{"compound": "FI₃Na₄", "space_group": "Pm-3m", "method": "PET-OMAD-S (machine-learned potential)", "unit cell volume (Z = 1) [Å³]": 234.2, "volume per atom [Å³]": 29.27}
{"compound": "AgIn₂LiSSe₃", "space_group": "P1", "method": "MACE-MPA-0+D3(BJ) (machine-learned potential)", "cell volume (8 atoms) [Å³]": 205.5}
{"compound": "CdK₂P₂Rb₂", "space_group": "R-3m", "method": "GGA-PBEsol", "volume of the conventional unit cell (hexagonal axes) [Å³]": 779.9, "number of formula units Z": 3}
{"compound": "PbSSeSn", "space_group": "R3m", "method": "GGA-PBE", "unit cell volume (hexagonal axes) [Å³]": 328.5, "number of formula units Z": 3, "volume per atom [Å³]": 27.37}
{"compound": "IrAuS4", "space_group": "P2/m", "method": "GGA-PBEsol", "unit cell volume [Å³]": 109.4, "number of atoms in the cell": 6}
{"compound": "nickel monogermanide (NiGe)", "space_group": "P6₃/mmc", "method": "r2SCAN meta-GGA", "cell volume V [Å³]": 55.04, "number of formula units Z": 2}
{"compound": "Cl₃FRb₄", "space_group": "Pm-3m", "method": "PBE+D3", "unit cell volume (8 atoms) [Å³]": 276.0}
{"compound": "4H-carborundum", "method": "GGA-PBE", "cell volume V [Å³]": 83.96, "number of atoms in the cell": 8}
{"compound": "AsGa₆P₅", "space_group": "Pmm2", "method": "r2SCAN meta-GGA", "volume of the conventional unit cell [Å³]": 247.7, "number of formula units Z": 1}
{"compound": "VZnZr", "space_group": "Imma", "method": "PET-OMat-S (machine-learned potential)", "cell volume V (12 atoms) [Å³]": 202.5}
{"compound": "C₃Hf₂Ta", "space_group": "Immm", "method": "GGA-PBEsol", "unit cell volume [Å³]": 140.7, "number of atoms in the cell": 12}
{"compound": "Cd₂SiTe₄", "space_group": "P-42m", "method": "HSEsol", "unit cell volume [Å³]": 229.2, "number of formula units Z": 1}